Calculated properties

Crystal, Symmetry, Method, Result
GaKPo2, "I4/mcm, #140", HSE06 hybrid DFT, volume of the conventional unit cell 563.6 Å³; number of formula units Z 4; volume per atom 35.23 Å³
PbSiCSn, "Pmm2, #25", PET-OMat-S (machine-learned potential), unit cell volume (Z = 2) 179.0 Å³; volume per atom 22.38 Å³
AlGa2N3, P3m1, DFT (PBE), cell volume V (Z = 2) 136.6 Å³
CrB-type NbB, Cmcm, PET-OMat-S (machine-learned potential), cell volume (Z = 4) 92.62 Å³; volume per atom 11.58 Å³
CdCl2, P42/mnm, r2SCAN meta-GGA, cell volume V 152.8 Å³; number of atoms in the cell 6; volume per atom 25.47 Å³
Sc2GeTe4, R-3m, r²SCAN+D3(BJ), "volume of the unit cell (hexagonal axes, Z = 3) 649.5 Å³"
TaSiP, P4/nmm, SCAN, unit cell volume 89.39 Å³; number of formula units Z 2; volume per atom 14.90 Å³
CdCuSi, P63/mmc, PET-MAD-S 1.6 (machine-learned potential), unit cell volume (6 atoms) 102.1 Å³; volume per atom 17.01 Å³
CsBSe3, "P2_1/c, #14", MACE-MPA-0+D3(BJ) (machine-learned potential), cell volume 564.8 Å³; number of atoms in the cell 20
L10 FePd, P4/mmm, DFT (PBEsol), unit cell volume (2 atoms) 26.35 Å³
TiHf4Si3O16, "Cm, #8", r²SCAN+rVV10, volume of the unit cell 530.4 Å³; number of formula units Z 2
Ni2ThH6, "P-62m, #189", r2SCAN meta-GGA, unit cell volume 72.27 Å³; number of formula units Z 1
BaCaPd, I4mm, DFT (PBEsol), unit-cell volume (Z = 2) 190.0 Å³
Th6Sn2As, P-62m, r2SCAN meta-GGA, cell volume V 273.2 Å³; number of formula units Z 1
Li5BiS4, Immm, HSE06 hybrid DFT, volume of the conventional unit cell (Z = 2) 378.8 Å³
NiCo3Pt4Mn, "Imm2, #44", r2SCAN meta-GGA, volume of the unit cell (Z = 2) 240.4 Å³
ZnMg2O3, "P4_2/mmc, #131", r2SCAN meta-GGA, unit cell volume 173.4 Å³; number of formula units Z 2
trigonal Bi2Mg3, -, PET-MAD-S 1.6 (machine-learned potential), conventional cell volume (Z = 1) 139.8 Å³
AlYLaZn, "F-43m, #216", MS1, unit cell volume 404.1 Å³; number of formula units Z 4; volume per atom 25.26 Å³
cubic K2SiH6, Fm-3m, r2SCAN meta-GGA, unit cell volume (Z = 4) 466.6 Å³
Bi3TbSe6, "P2_1/m, #11", r²SCAN+rVV10, volume of the conventional unit cell (Z = 2) 565.8 Å³; volume per atom 28.29 Å³
Ir6Hf3Sc2Y, "Immm, #71", SG4, unit cell volume 410.3 Å³; number of atoms in the cell 24
CoNa2Cl4, "Pnma, #62", r²SCAN+rVV10, volume of the conventional unit cell (Z = 4) 678.2 Å³
Be2SSe, "P-4m2, #115", B3PW91, unit-cell volume 62.93 Å³; number of formula units Z 1